Computed values

When ferrite (Fe) is calculated with MACE-MPA-0 (machine-learned potential), the conventional cell volume (2 atoms) is 23.80 Å³.

We ran HSE06 hybrid DFT on Nb2C (P-3m1) and found that its volume of the unit cell (3 atoms) is 41.69 Å³.